compound, symmetry, functional, mean imaginary part of the interband dielectric function from 800 to 2500 nm
Pd₇Pt₂In₃, "Fmmm, No. 69", r²SCAN, 29